First-principles data

PBEsol gives cubic IrAu3 (space group Pm-3m, no. 221) (fixed IrPd3 cell) (remark: doubtful) a resistivity at 300 K of 7.3 μΩ cm.
PBEsol + spin-orbit coupling predicts that tetragonal TaMoN (space group P4/nmm, no. 129) has a resistivity at 300 K of 12.0 μΩ cm.
PBEsol gives hexagonal AuAg5 (space group P-62m, no. 189) a resistivity at 300 K of 2.6 μΩ cm.
r2SCAN gives HoRhGe2 (space group Immm) a resistivity at 300 K of 37.0 μΩ cm.